crystal & symmetry & method & root-mean-square displacement of tungsten atoms along a at 298 K [Å] & root-mean-square displacement of tungsten atoms along b at 298 K [Å] & W c-axis RMS displacement at 298 K [Å] & root-mean-square displacement of manganese atoms along a at 298 K [Å] & root-mean-square displacement of manganese atoms along b at 298 K [Å] & Mn c-axis RMS displacement at 298 K [Å] \\
\hline
orthorhombic WMn$_2$B$_4$ & Immm & DFT (r2SCAN) & 0.044 & 0.046 & 0.046 & 0.055 & 0.053 & 0.049 \\